Calculated properties

La-Pd-Ag compound LaPd4Ag2 (I4/mmm, no. 139) by DFT (r2SCAN) -> volume-normalised absorption cross-section of a small spherical particle in water over 400–700 nm 16 μm²/μm³, volume-normalised absorption cross-section of a small spherical particle in water over 700–1350 nm 6.1 μm²/μm³
YPtSn2 (Cmcm) by DFT (r2SCAN) -> volume-normalised absorption cross-section of a small spherical particle in water over 400–700 nm 15 μm²/μm³, volume-normalised absorption cross-section of a small spherical particle in water over 700–1350 nm 6.0 μm²/μm³
Ba-Ir-Sn compound BaIrSn3 (I4mm, no. 107) by DFT (r2SCAN) -> volume-normalised absorption cross-section of a small spherical particle in water over 400–700 nm 18 μm²/μm³, volume-normalised absorption cross-section of a small spherical particle in water over 700–1350 nm 5.1 μm²/μm³
Eu2Pt2O7 (Fd-3m) by DFT (r2SCAN) -> volume-normalised absorption cross-section of a small spherical particle in water over 400–700 nm 1.9 μm²/μm³, volume-normalised absorption cross-section of a small spherical particle in water over 700–1350 nm 1.4 μm²/μm³